{"compound": "rhombohedral HgIn(011̄2) on a tetragonal TeO₂(100) substrate", "method": "r2SCAN+rVV10", "shortest nearest-neighbour distance across the interface [Å]": 2.15, "interface dipole (ID) [eV]": -0.0685}
{"compound": "I-42d CuInS2(110) on P-4m2 CdZnTe2(100) [zincblende (110)]", "method": "r2SCAN+rVV10", "shortest nearest-neighbour distance across the interface [Å]": 2.64}
{"compound": "Fm-3m Th(111) on I41/amd HfSiO4(110)", "method": "r2SCAN+rVV10", "shortest nearest-neighbour distance across the interface [Å]": 2.33, "interface dipole (ID) [eV]": -0.46}
{"compound": "hexagonal Hf₂S(0001) on a monoclinic Nb₂O₅(100) substrate", "method": "r2SCAN+rVV10", "shortest nearest-neighbour distance across the interface [Å]": 1.98, "interface dipole (ID) [eV]": -0.75}
{"compound": "β′-TaRu(101) on a trirutile ZnSb₂O₆(100) substrate", "method": "r2SCAN+rVV10", "shortest nearest-neighbour distance across the interface [Å]": 2.01, "interface dipole (ID) [eV]": -1.40}
{"compound": "tetragonal FePt(101) on a rhombohedral MoS₂(0001) substrate", "method": "r2SCAN+rVV10", "shortest nearest-neighbour distance across the interface [Å]": 2.36, "interface dipole (ID) [eV]": 0.07}
{"compound": "γ-AgI(100) on a chalcopyrite CuInTe₂(001) substrate, fit 3", "method": "r2SCAN+rVV10", "smallest atom-to-atom distance between the two slabs [Å]": 2.70}
{"compound": "P63/mmc Mo2GaC(10-10) on F-43m ZrCoBi(110)", "method": "r2SCAN+rVV10", "shortest nearest-neighbour distance across the interface [Å]": 2.34, "interface dipole (ID) [eV]": 0.445}
{"compound": "cubic YMg(110) on an orthorhombic Sr₃P₄(010) substrate", "method": "r2SCAN+rVV10", "shortest nearest-neighbour distance across the interface [Å]": 2.59, "interface dipole (ID) [eV]": 1.24}
{"compound": "R-3m Pt3Te4(0001) on Fm-3m KH(110), fit 2", "method": "r2SCAN+rVV10", "shortest nearest-neighbour distance across the interface [Å]": 3.31, "interface dipole (ID) [eV]": 1.38}
{"compound": "hexagonal V₂AlC(101̄0) on a tetragonal GeO₂(100) substrate", "method": "r2SCAN+rVV10", "shortest nearest-neighbour distance across the interface [Å]": 1.76, "interface dipole (ID) [eV]": -1.40}
{"compound": "fcc Au(110) on a cubic ZnSe(110) substrate", "method": "r2SCAN+rVV10", "shortest nearest-neighbour distance across the interface [Å]": 2.55, "interface dipole (ID) [eV]": 0.06}
{"compound": "fcc Pt(100) on an orthorhombic AlGaN₂(010) [wurtzite (10-10)] substrate", "method": "r2SCAN+rVV10", "shortest nearest-neighbour distance across the interface [Å]": 2.06, "interface dipole (ID) [eV]": 0.75}
{"compound": "Fm-3m NbN(100) on R-3m B6As(10-11)", "method": "r2SCAN+rVV10", "shortest nearest-neighbour distance across the interface [Å]": 2.43, "interface dipole (ID) [eV]": -2.44}
{"compound": "orthorhombic Co₂Si(101) on a tetragonal AlInAs₂(100) [zincblende (110)] substrate", "method": "r2SCAN+rVV10", "shortest nearest-neighbour distance across the interface [Å]": 2.22, "interface dipole (ID) [eV]": 0.39}
{"compound": "cubic MgPd(100) on a rhombohedral Al₂O₃(011̄2) substrate", "method": "r2SCAN+rVV10", "shortest nearest-neighbour distance across the interface [Å]": 2.22, "interface dipole (ID) [eV]": 0.628}